First-principles data

We ran r2SCAN on La<sub>4</sub>Ni<sub>2</sub>Ag<sub>3</sub> (space group P2/m) and found that its cell volume V (Z = 1) is 219.1 Å³.
We ran r²SCAN+rVV10 on AlBN2 (space group Aem2) and found that its cell volume V (16 atoms) is 161.4 Å³.